Within r2SCAN+rVV10, triclinic C$_{26}$H$_{24}$CoN$_{10}$O$_{4}$S$_{4}$ (P$\bar{1}$, No. 2) is found to have a formation energy relative to the convex hull of 237 meV per atom, an E$_{coh}$ per atom of 4.94 eV/atom and a crystallographic density D$_{x}$ of 1.69 g cm⁻³.